Computed values

r2SCAN+rVV10 gives GeAs4S8 [F-43m] a unit cell volume (52 atoms) of 1159 Å³.